Calculated properties

Calculations on CaRuO4 (P-1) with r²SCAN yield a phonon contribution to the entropy (T = 50 K) of 7.8 J/(mol K), a phonon contribution to the entropy (T = 100 K) of 31.2 J/(mol K), a phonon contribution to the entropy (T = 200 K) of 81.6 J/(mol K), a phonon contribution to the entropy (T = 298 K) of 123.6 J/(mol K), a phonon contribution to the entropy (T = 600 K) of 213.0 J/(mol K) and a phonon contribution to the entropy (T = 1000 K) of 285.6 J/(mol K).
With r2SCAN+U, we obtain for Mn2FeWO6 (P1, #1) a phonon contribution to the entropy (T = 50 K) of 15 J/(mol K), a phonon contribution to the entropy (T = 100 K) of 55 J/(mol K), a phonon contribution to the entropy (T = 200 K) of 141 J/(mol K), a phonon contribution to the entropy (T = 298 K) of 213 J/(mol K), a phonon contribution to the entropy (T = 600 K) of 366 J/(mol K) and a phonon contribution to the entropy (T = 1000 K) of 488 J/(mol K).